DFT results

- TaOIBrCl in C2/m, #12: r²SCAN+rVV10 V<sub>zz</sub> at the Br nucleus -26.7 ×10²¹ V/m², EFG asymmetry parameter η at the Br site 0.24, magnitude of the Br quadrupole coupling constant 199 MHz, highest pure quadrupole resonance frequency of bromine 101 MHz, V<sub>zz</sub> at the Cl nucleus 7.56 ×10²¹ V/m², EFG asymmetry parameter η at the Cl site 0.77
- ordered Sr<sub>0.5</sub>Ca<sub>0.5</sub>Ag in P4/mmm, #123: r²SCAN V<sub>zz</sub> at the Sr nucleus 1.78 ×10²¹ V/m², EFG asymmetry parameter η at the Sr site 0.00, magnitude of the Sr quadrupole coupling constant 13.1 MHz, highest pure quadrupole resonance frequency of strontium 2.18 MHz, V<sub>zz</sub> at the Ca nucleus -0.51 ×10²¹ V/m², EFG asymmetry parameter η at the Ca site 0.00
- Ba<sub>2</sub>IrCuN (barium iridium copper nitride) in P4/mmm, #123: r²SCAN+rVV10 V<sub>zz</sub> at the Ba nucleus -23.2 ×10²¹ V/m², EFG asymmetry parameter η at the Ba site 0.03, magnitude of the Ba quadrupole coupling constant 133 MHz, highest pure quadrupole resonance frequency of barium 66.3 MHz, V<sub>zz</sub> at the Cu nucleus -0.85 ×10²¹ V/m², EFG asymmetry parameter η at the Cu site 0.00
- Ni-Rh-Pt-Al compound NiRhPtAl in I-4m2, #119: r²SCAN V<sub>zz</sub> at the Al nucleus -0.60 ×10²¹ V/m², EFG asymmetry parameter η at the Al site 0.00, magnitude of the Al quadrupole coupling constant 2.14 MHz, highest pure quadrupole resonance frequency of aluminum 0.643 MHz
- SrFeF<sub>6</sub> (strontium iron fluoride) in R-3m, #166: r²SCAN+U V<sub>zz</sub> at the Sr nucleus 0.60 ×10²¹ V/m², EFG asymmetry parameter η at the Sr site 0.00, magnitude of the Sr quadrupole coupling constant 4.44 MHz, highest pure quadrupole resonance frequency of strontium 0.739 MHz, V<sub>zz</sub> at the Fe nucleus -1.50 ×10²¹ V/m², EFG asymmetry parameter η at the Fe site 0.00
- La-Y-In compound LaY<sub>2</sub>In<sub>9</sub> in P4/mmm, #123: r²SCAN V<sub>zz</sub> at the La nucleus 2.75 ×10²¹ V/m², EFG asymmetry parameter η at the La site 0.00, magnitude of the La quadrupole coupling constant 13.7 MHz, highest pure quadrupole resonance frequency of lanthanum 2.94 MHz, V<sub>zz</sub> at the Y nucleus -0.87 ×10²¹ V/m², EFG asymmetry parameter η at the Y site 0.00
- Zr<sub>4</sub>AuC<sub>2</sub>Sb in P-6m2, #187: r²SCAN V<sub>zz</sub> at the Sb nucleus -27.4 ×10²¹ V/m², EFG asymmetry parameter η at the Sb site 0.00, magnitude of the Sb quadrupole coupling constant 359 MHz, highest pure quadrupole resonance frequency of antimony 108 MHz
- La-Ga-Al compound La<sub>3</sub>Ga<sub>2</sub>Al<sub>4</sub> in C2/m, #12: r²SCAN V<sub>zz</sub> at the Ga nucleus 1.23 ×10²¹ V/m², EFG asymmetry parameter η at the Ga site 0.41, magnitude of the Ga quadrupole coupling constant 5.07 MHz, highest pure quadrupole resonance frequency of gallium 2.60 MHz
- AgAlI<sub>4</sub> (silver aluminum iodide) in I-4, #82: r²SCAN+rVV10 V<sub>zz</sub> at the Ag nucleus 0.48 ×10²¹ V/m², EFG asymmetry parameter η at the Ag site 0.00, V<sub>zz</sub> at the Al nucleus 0.30 ×10²¹ V/m², EFG asymmetry parameter η at the Al site 0.00, magnitude of the Al quadrupole coupling constant 1.07 MHz, highest pure quadrupole resonance frequency of aluminum 0.320 MHz
- RbSrAlF6 in Imma: r²SCAN V<sub>zz</sub> at the Rb nucleus -4.55 ×10²¹ V/m², EFG asymmetry parameter η at the Rb site 0.83, magnitude of the Rb quadrupole coupling constant 14.7 MHz, highest pure quadrupole resonance frequency of rubidium 8.14 MHz, V<sub>zz</sub> at the Sr nucleus 8.04 ×10²¹ V/m², EFG asymmetry parameter η at the Sr site 0.67
- YCoAl11 in C2/m: r²SCAN V<sub>zz</sub> at the Y nucleus -1.63 ×10²¹ V/m², EFG asymmetry parameter η at the Y site 0.03
- Mg-Pd-Zn-Ga compound MgPdZn<sub>2</sub>Ga in Cmcm, #63: r²SCAN V<sub>zz</sub> at the Ga nucleus -10.4 ×10²¹ V/m², EFG asymmetry parameter η at the Ga site 0.21, magnitude of the Ga quadrupole coupling constant 43.0 MHz, highest pure quadrupole resonance frequency of gallium 21.7 MHz
- ordered Ta<sub>0.5</sub>Nb<sub>2.5</sub>Ru in I4/mmm, #139: r²SCAN V<sub>zz</sub> at the Ta nucleus -14.7 ×10²¹ V/m², EFG asymmetry parameter η at the Ta site 0.00, magnitude of the Ta quadrupole coupling constant 1128 MHz, highest pure quadrupole resonance frequency of tantalum 242 MHz, V<sub>zz</sub> at the Ru nucleus 8.29 ×10²¹ V/m², EFG asymmetry parameter η at the Ru site 0.12
- LiPbGdSe<sub>3</sub> (lithium lead gadolinium selenide) in C2/m, #12: r²SCAN+rVV10 V<sub>zz</sub> at the Gd nucleus 1.11 ×10²¹ V/m², EFG asymmetry parameter η at the Gd site 0.31, magnitude of the Gd quadrupole coupling constant 34.1 MHz, highest pure quadrupole resonance frequency of gadolinium 17.3 MHz
- C<sub>12</sub>H<sub>18</sub>O<sub>2</sub>S in C2, #5: r²SCAN+rVV10 V<sub>zz</sub> at the S nucleus -19.7 ×10²¹ V/m², EFG asymmetry parameter η at the S site 0.30, magnitude of the S quadrupole coupling constant 33.1 MHz, highest pure quadrupole resonance frequency of sulfur 16.8 MHz
- Rb<sub>2</sub>FeTe<sub>3</sub>O<sub>12</sub> in R-3m, #166: r²SCAN V<sub>zz</sub> at the Te nucleus -22.7 ×10²¹ V/m², EFG asymmetry parameter η at the Te site 0.27
- BaSrMgSbAs in Cmc2<sub>1</sub>, #36: r²SCAN+rVV10 V<sub>zz</sub> at the Ba nucleus 9.00 ×10²¹ V/m², EFG asymmetry parameter η at the Ba site 0.11, magnitude of the Ba quadrupole coupling constant 51.3 MHz, highest pure quadrupole resonance frequency of barium 25.7 MHz, V<sub>zz</sub> at the Sr nucleus 5.28 ×10²¹ V/m², EFG asymmetry parameter η at the Sr site 0.24
- CsAgHgS2 in Cmme: r²SCAN+rVV10 V<sub>zz</sub> at the S nucleus 3.28 ×10²¹ V/m², EFG asymmetry parameter η at the S site 0.42, magnitude of the S quadrupole coupling constant 5.51 MHz, highest pure quadrupole resonance frequency of sulfur 2.84 MHz
- Ca<sub>3</sub>C<sub>3</sub>Se in P1, #1: r²SCAN V<sub>zz</sub> at the Se nucleus -4.66 ×10²¹ V/m², EFG asymmetry parameter η at the Se site 0.15
- hexagonal cerium phosphate: r²SCAN+U V<sub>zz</sub> at the P nucleus -0.72 ×10²¹ V/m², EFG asymmetry parameter η at the P site 0.15, V<sub>zz</sub> at the O nucleus 7.64 ×10²¹ V/m², EFG asymmetry parameter η at the O site 0.21, magnitude of the O quadrupole coupling constant 4.73 MHz, highest pure quadrupole resonance frequency of oxygen 1.41 MHz
- LaBe<sub>3</sub>As<sub>3</sub> (lanthanum beryllium arsenide) in Pnma, #62: r²SCAN V<sub>zz</sub> at the La nucleus 4.86 ×10²¹ V/m², EFG asymmetry parameter η at the La site 0.34, magnitude of the La quadrupole coupling constant 24.2 MHz, highest pure quadrupole resonance frequency of lanthanum 5.13 MHz
- TaRhGe in Pnma: r²SCAN V<sub>zz</sub> at the Ge nucleus -1.70 ×10²¹ V/m², EFG asymmetry parameter η at the Ge site 0.26, magnitude of the Ge quadrupole coupling constant 8.04 MHz, highest pure quadrupole resonance frequency of germanium 1.33 MHz
- CaZrI6 in C2/c: r²SCAN+rVV10 V<sub>zz</sub> at the Ca nucleus 0.21 ×10²¹ V/m², EFG asymmetry parameter η at the Ca site 0.83, magnitude of the Ca quadrupole coupling constant 0.208 MHz, highest pure quadrupole resonance frequency of calcium 0.041 MHz, V<sub>zz</sub> at the Zr nucleus -0.91 ×10²¹ V/m², EFG asymmetry parameter η at the Zr site 0.56
- Sc<sub>6</sub>AsS<sub>4</sub> in Cmcm, #63: r²SCAN V<sub>zz</sub> at the As nucleus 9.57 ×10²¹ V/m², EFG asymmetry parameter η at the As site 0.69, magnitude of the As quadrupole coupling constant 72.0 MHz, highest pure quadrupole resonance frequency of arsenic 38.7 MHz
- Y<sub>3</sub>NiIn<sub>3</sub>Ge<sub>2</sub> (yttrium nickel indium germanide) in P-62m, #189: r²SCAN V<sub>zz</sub> at the In nucleus -11.1 ×10²¹ V/m², EFG asymmetry parameter η at the In site 0.13, magnitude of the In quadrupole coupling constant 208 MHz, highest pure quadrupole resonance frequency of indium 34.5 MHz, V<sub>zz</sub> at the Ge nucleus -10.9 ×10²¹ V/m², EFG asymmetry parameter η at the Ge site 0.01
- Cs<sub>4</sub>CrS<sub>4</sub> (cesium chromium sulfide) in P4<sub>2</sub>/nmc, #137: r²SCAN+rVV10 V<sub>zz</sub> at the Cs nucleus 6.16 ×10²¹ V/m², EFG asymmetry parameter η at the Cs site 0.50, magnitude of the Cs quadrupole coupling constant 0.511 MHz, highest pure quadrupole resonance frequency of cesium 0.107 MHz, V<sub>zz</sub> at the Cr nucleus 1.20 ×10²¹ V/m², EFG asymmetry parameter η at the Cr site 0.00
- PuAl3 in Pm-3m: r²SCAN V<sub>zz</sub> at the Al nucleus 2.36 ×10²¹ V/m², EFG asymmetry parameter η at the Al site 0.36, magnitude of the Al quadrupole coupling constant 8.36 MHz, highest pure quadrupole resonance frequency of aluminum 2.45 MHz
- TcOCl<sub>2</sub> in C2/m, #12: r²SCAN+rVV10 V<sub>zz</sub> at the Tc nucleus -21.5 ×10²¹ V/m², EFG asymmetry parameter η at the Tc site 0.05, magnitude of the Tc quadrupole coupling constant 66.9 MHz, highest pure quadrupole resonance frequency of technetium 11.2 MHz, V<sub>zz</sub> at the O nucleus -0.21 ×10²¹ V/m², EFG asymmetry parameter η at the O site 0.40
- Tb-Ni-Al compound Tb<sub>3</sub>Ni<sub>6</sub>Al<sub>2</sub> in Im-3m, #229: r²SCAN V<sub>zz</sub> at the Ni nucleus -2.86 ×10²¹ V/m², EFG asymmetry parameter η at the Ni site 0.11, magnitude of the Ni quadrupole coupling constant 11.2 MHz, highest pure quadrupole resonance frequency of nickel 5.62 MHz, V<sub>zz</sub> at the Al nucleus 1.95 ×10²¹ V/m², EFG asymmetry parameter η at the Al site 0.00
- Na<sub>2</sub>Cd(PO<sub>4</sub>)F in Pnma, #62: r²SCAN V<sub>zz</sub> at the P nucleus 0.61 ×10²¹ V/m², EFG asymmetry parameter η at the P site 0.09, V<sub>zz</sub> at the F nucleus 5.84 ×10²¹ V/m², EFG asymmetry parameter η at the F site 0.31
- Ag2Pb5Cl12 in C2/m: r²SCAN+rVV10 V<sub>zz</sub> at the Ag nucleus -3.09 ×10²¹ V/m², EFG asymmetry parameter η at the Ag site 0.27
- Sc-Mg-Pt-Al compound ScMgPt<sub>2</sub>Al<sub>2</sub> in P-3m1, #164: r²SCAN V<sub>zz</sub> at the Sc nucleus -1.38 ×10²¹ V/m², EFG asymmetry parameter η at the Sc site 0.00, magnitude of the Sc quadrupole coupling constant 7.36 MHz, highest pure quadrupole resonance frequency of scandium 1.58 MHz, V<sub>zz</sub> at the Mg nucleus -0.48 ×10²¹ V/m², EFG asymmetry parameter η at the Mg site 0.00